Computed values

PBEsol predicts that Ru3IrSb9Te3 (R3, No. 146) (temperature: 300, grain: 50) has a lattice thermal conductivity along the most conductive direction at room temperature from the Boltzmann transport equation with PBEsol of 12.56 W/(m·K), an average κL at room temperature without isotope scattering (PBEsol, phonon BTE) of 12.53 W/(m·K), a proportion of heat-carrying phonon scattering caused by 4-phonon interactions at room temperature (Peierls-Boltzmann equation, DFT-PBEsol) of 3.0 %, a mean free path at which the normalised cumulative κph reaches 0.5 at room temperature in PBEsol BTE calculations of 215.8 nm, an a-axis lattice thermal conductivity at room temperature (BTE, PBEsol) of 12.15 W/(m·K) and a b-axis lattice thermal conductivity κ_lat at room temperature (PBEsol, phonon BTE) of 12.15 W/(m·K).